First-principles data

[rVV10+SOC] intermetallic YbPdPtPb (space group #123), 2 + 2 superlattice: ΔEf = -0.51 eV/atom
[HSE06] Al2SiSe (space group #122): ΔEf = -0.37 eV/atom
[r²SCAN+rVV10] C10H22O2Sn (space group P-1): ΔEf = -0.28 eV/atom
[HSE06+D3] CdPo (space group #216): ΔEf = -0.25 eV/atom
[PET-MAD-S 1.6 (machine-learned potential)] Cu2SiTe4 (space group I-42m): ΔEf = -0.06 eV/atom
[LAK] Ga4N3P (space group Pm) (remark: doubtful: it includes the strain energy of another functional's geometry): ΔEf = -0.45 eV/atom
[r²SCAN] calcium iron germanide (CaFe3Ge2) (space group #194): ΔEf = -0.25 eV/atom
[r²SCAN] W5Si3 (space group P4/nmm): ΔEf = -0.17 eV/atom [experiment: W5Si3 (tetragonal, I4/mcm): formation enthalpy -195 kJ/mol (298 K)]
[r²SCAN+U] CrSb(SeO3)4 (space group #14): ΔEf = -1.24 eV/atom
[r²SCAN+rVV10] TlPSe2S (space group #71): ΔEf = -0.30 eV/atom
[r²SCAN+rVV10] BeV2Si21O48 (space group #5): ΔEf = -2.98 eV/atom
[r²SCAN] Y3Ir2Ga2 (space group Pbcm): ΔEf = -0.91 eV/atom
[r²SCAN] niobium phosphide (Nb2P5) (space group #62): ΔEf = -0.64 eV/atom
[LDA] intermetallic MgAu2Al (space group #123): ΔEf = -0.52 eV/atom
[r²SCAN+rVV10] rubidium palladium sulfide (Rb2PdS2) (space group #71): ΔEf = -1.07 eV/atom
[r²SCAN+rVV10] rubidium silver strontium chloride (Rb2AgSrCl5) (space group #36): ΔEf = -2.13 eV/atom
[vdW-DF-cx] intermetallic LuIr2 (space group #227): ΔEf = -0.78 eV/atom
[PET-OMAD-S (machine-learned potential)] K2PtTeSe (space group C2/m): ΔEf = -0.81 eV/atom
[r²SCAN] intermetallic Fe6CoRh (space group #123): ΔEf = -0.12 eV/atom
[PBEsol+D3(BJ)] C4S6 (space group #14) (remark: doubtful: it includes the strain energy of another functional's geometry): ΔEf = 0.22 eV/atom
[r²SCAN+U] CuGeO3 (space group Cc): ΔEf = -1.35 eV/atom
[HSE06] SrAg2GeS4 (space group #31): ΔEf = -0.82 eV/atom
[r²SCAN+rVV10] C15H8OCl4 (space group P1): ΔEf = -0.08 eV/atom
[r²SCAN+rVV10] (NH4)3(HSO4)(SO4) (space group #5): ΔEf = -0.96 eV/atom [experiment: (NH4)3(HSO4)(SO4) (C2/c): formation enthalpy -2207 kJ/mol (298 K)]
[r²SCAN] hafnium zirconium oxide (HfZrO4) (space group #31): ΔEf = -3.67 eV/atom
[HSE06] Ga3AlPSb3 (space group #38): ΔEf = -0.26 eV/atom
[r²SCAN+rVV10] Cs2MgTiS4 (space group Fddd): ΔEf = -1.62 eV/atom
[r²SCAN] BaCa2F8 (space group C2/m): ΔEf = -3.38 eV/atom
[r²SCAN] strontium calcium magnesium selenide (SrCaMgSe3) (space group #15): ΔEf = -1.99 eV/atom
[r²SCAN+rVV10] Sn3SbSe2 (space group Pnma): ΔEf = -0.27 eV/atom
[TPSS] tin platinum sulfide (SnPtS4) (space group #115) (remark: doubtful: it includes the strain energy of another functional's geometry): ΔEf = -0.39 eV/atom
[r²SCAN] Ga0.633As0.367P (space group #216), randomly substituted solid solution (remark: The cell didn't keep the structure that is given, since its atoms moved up to 0.9 Å from their sites and it was strained by 7%, so its values are those of a distorted form): ΔEf = -0.12 eV/atom